Calculated properties

perovskite lanthanum titanium trioxide (Pnma) by r²SCAN+U -> hole eff. mass (b direction) 5.7 mₑ, c-axis hole effective mass 8.0 mₑ, a-axis hole mass m$_h$,a 9.2 mₑ
rubidium hexachloroplatinate (110) (Fm-3m) on top of tin dioxide (110) (P42/mnm) by r²SCAN+rVV10 -> work of separation per unit area 0.388 J/m^2, shortest interatomic distance across the interface 2.42 Å, dipole potential step across the interface 0.0242 eV
Mn5Co2 (R-3m) by DFT-r2SCAN -> calculated density 7.31 g/cm^3
SnB4O7 (Pmn21), (110) surface, ending in O over Sn by DFT-r2SCAN -> γ$_{surf}$ 0.75 J/m^2